Computed values

Ce₃NiPt₂Pb₂Sn (#38) by r²SCAN -> E_hull 0.0 meV/atom, E_coh 4.97 eV per atom, DOS at E_F 0.58 per eV per atom, band value of the electronic specific heat coefficient 12.24 mJ/(mol K²), ρ_calc 11.09 g cm⁻³, SOC-corrected formation energy -0.857 eV per atom
TiIrRhZn (F-43m) by PBEsol+DMFT -> electronic specific heat coefficient C_el/T 0.960 mJ/(mol K²)
HgGaSbTe (#160), element: Hg by r²SCAN, harmonic -> band-edge frequency ratio f_upper/f_lower of the first phononic bandgap calculated with r2SCAN (1 if no gap exists) 1.05, DFT-r2SCAN zero point energy 20.8 meV/atom, S_vib(298 K, r2SCAN) 184.4 J/(mol K), mean vibration frequency of mercury atoms with the r²SCAN meta-GGA 61 cm^-1, r²SCAN average force constant of mercury 68 N/m, one-dimensional root-mean-square displacement of mercury at 0 K from r2SCAN 0.0471 Å
LaPt₂In₅ (#71) by r²SCAN -> E_hull 51 meV/atom, E_coh 4.08 eV per atom, DOS at E_F 0.33 per eV per atom, band value of the electronic specific heat coefficient 6.16 mJ/(mol K²), ρ_calc 9.96 g cm⁻³, SOC-corrected formation energy -0.661 eV per atom
Mn₂AlB₂ MAB phase, +2% uniaxial strain along [100] by PBEsol+DMFT -> electronic specific heat coefficient C_el/T 18.365 mJ/(mol K²)
Nd₂Pd₃Sb₄ (#129) by PET-OMat, harmonic, at constant volume, on a structure that the potential relaxed and DFT didn't -> constant-volume heat capacity C_V at 298 K (MLIP, harmonic approximation) 219.6 J/(mol K)
Y2CuZn (P4/mmm) by r²SCAN -> E_hull 13 meV/atom, E_coh 3.70 eV per atom, DOS at E_F 0.70 per eV per atom, band value of the electronic specific heat coefficient 6.64 mJ/(mol K²), ρ_calc 5.87 g cm⁻³
K₃Cu₈Te₂S₄ (#12) by r²SCAN -> E_hull 3 meV/atom, E_coh 3.52 eV per atom, DOS at E_F 0.27 per eV per atom, band value of the electronic specific heat coefficient 10.9 mJ/(mol K²), ρ_calc 4.98 g cm⁻³, SOC-corrected formation energy -0.570 eV per atom
Sr₂Pd₄InSn₃ (#115) by r²SCAN -> E_hull 0.0 meV/atom, E_coh 3.96 eV per atom, DOS at E_F 0.51 per eV per atom, band value of the electronic specific heat coefficient 12.0 mJ/(mol K²), ρ_calc 7.65 g cm⁻³, SOC-corrected formation energy -0.740 eV per atom
Ca2LaZn (P4mm) by r²SCAN -> E_hull 31 meV/atom, E_coh 2.53 eV per atom, DOS at E_F 0.62 per eV per atom, band value of the electronic specific heat coefficient 5.84 mJ/(mol K²), ρ_calc 3.49 g cm⁻³
LaCoSiN (P4/nmm) by r²SCAN -> E_hull 0.0 meV/atom, E_coh 5.65 eV per atom, DOS at E_F 0.36 per eV per atom, band value of the electronic specific heat coefficient 3.40 mJ/(mol K²), ρ_calc 6.62 g cm⁻³
Pt₂B (#62) by r²SCAN -> E_hull 70 meV/atom, E_coh 6.07 eV per atom, DOS at E_F 0.31 per eV per atom, band value of the electronic specific heat coefficient 2.19 mJ/(mol K²), ρ_calc 16.53 g cm⁻³, SOC-corrected formation energy -0.175 eV per atom